RPBE predicts that trigonal Hg3SSeTe (P3m1) has a volume of the unit cell of 196.8 Å³ and a number of atoms in the cell of 6. LDA gives orthorhombic Ti3MoN2 (Imm2) a volume of the unit cell (Z = 2) of 143.0 Å³. PBE+D3 predicts that hexagonal SnGe (P63mc) has a volume of the unit cell of 120.0 Å³, a number of formula units Z of 2 and a volume per atom of 30.00 Å³. PBEsol gives merenskyite (PdTe2) a volume of the unit cell (3 atoms) of 71.74 Å³. r2SCAN+rVV10 predicts that triclinic SiAs2Se5 (P-1) has a volume of the unit cell of 1735 Å³ and a number of formula units Z of 8. vdW-DF3-opt2 gives PbCl2-type SnCl2 a volume of the unit cell of 308.6 Å³ and a number of atoms in the cell of 12. r2SCAN predicts that Fe2Be3B (R-3m) has a volume of the unit cell (hexagonal axes) of 145.4 Å³, a number of atoms in the cell of 18 and a volume per atom of 8.080 Å³. PET-MAD-S 1.6 (machine-learned potential) predicts that monoclinic Ga5P4As (Cm) has a volume of the unit cell (20 atoms) of 414.1 Å³. EAM (force field) predicts that L11 PtPd (R-3m) has a volume of the unit cell (hexagonal axes) of 88.36 Å³ and a number of formula units Z of 3. PBEsol predicts that monoclinic Sr2ThAg2S5 (C2/m) has a volume of the unit cell (20 atoms) of 466.3 Å³. r2SCAN gives HfGeTe (P4/nmm) a volume of the unit cell (6 atoms) of 128.2 Å³ and a volume per atom of 21.36 Å³. r2SCAN gives tetragonal La2NiPd4Ga3 (P-4m2) a volume of the unit cell of 190.6 Å³ and a number of formula units Z of 1. PET-OMAD-S (machine-learned potential) gives orthorhombic SrTiO3 (Amm2) a volume of the unit cell (Z = 2) of 117.9 Å³. r2SCAN predicts that CsRh2BiAs (P4/nmm) has a volume of the unit cell of 266.6 Å³ and a number of atoms in the cell of 10. SevenNet-0 (machine-learned potential) gives cristobalite SiO2 (P41212) a volume of the unit cell (Z = 4) of 184.3 Å³. r2SCAN+rVV10 gives monoclinic Ca4Ni4Al (C2/m) a volume of the unit cell of 362.6 Å³ and a number of formula units Z of 2. PBEsol gives cubic MnAu2Zn (Fm-3m) a volume of the unit cell of 246.4 Å³, a number of atoms in the cell of 16 and a volume per atom of 15.40 Å³. PBEsol gives hexagonal Cr2SbTe (P-6m2) a volume of the unit cell of 79.64 Å³ and a number of formula units Z of 1. PET-OMat-S (machine-learned potential) predicts that tetragonal WRuO4 (P-421m) has a volume of the unit cell (12 atoms) of 135.8 Å³. PBEsol gives orthorhombic Rh21CoPt2 (Immm) a volume of the unit cell of 649.2 Å³ and a number of formula units Z of 2. r2SCAN gives Mg4Nb4Fe3RuNi4 (P-43m) a volume of the unit cell of 221.9 Å³ and a number of formula units Z of 1. r2SCAN gives orthorhombic K2BaBi3MnFe5O15 (Pmmn) a volume of the unit cell of 707.9 Å³, a number of atoms in the cell of 54 and a volume per atom of 13.11 Å³. LAK predicts that Cu (Fm-3m) has a volume of the unit cell (4 atoms) of 48.77 Å³. HSE06 predicts that monoclinic RbLiAg2Se2 (C2/m) has a volume of the unit cell (12 atoms) of 401.1 Å³.